Simulation summary

At the PBEsol+SOC level, Ba2PtCu (R3m, rhombohedral) shows a phonon cutoff energy of 21 meV.
According to PBEsol+SOC, HfTa2 (P6_3/mmc, hexagonal) has a phonon cutoff energy of 28 meV.
At the r²SCAN level, HfTiB4 (P6/mmm, hexagonal) shows a phonon cutoff energy of 110 meV.
At the r²SCAN level, CaZn2Al2 (I4/mmm, tetragonal) shows a phonon cutoff energy of 37 meV.
At the PBEsol+SOC level, Hf6Al2N (Fm-3m, cubic) shows a phonon cutoff energy of 65 meV.
At the r²SCAN level, Tm2Cu2In (P4/mbm, tetragonal) shows a phonon cutoff energy of 24 meV.
At the PBEsol+SOC level, Pd5Au2In (I4/mmm, tetragonal) shows a phonon cutoff energy of 26 meV.
At the r²SCAN level, LaRh2Sn2 (P4/nmm, tetragonal) shows a phonon cutoff energy of 28 meV.
At the r²SCAN level, Sc2Rh4InGa (P4/mmm) shows a phonon cutoff energy of 37 meV.
According to PBEsol+SOC, Sr2Ca6Ir (Fm-3m, cubic) has a phonon cutoff energy of 27 meV.
According to r²SCAN, BaPtGe (P2_13, cubic) has a phonon cutoff energy of 29 meV.
At the PBEsol on HSE06 bands level, conduction electrons in chalcopyrite CuAlS2 (I-42d, tetragonal) shows a phonon cutoff energy of 61 meV.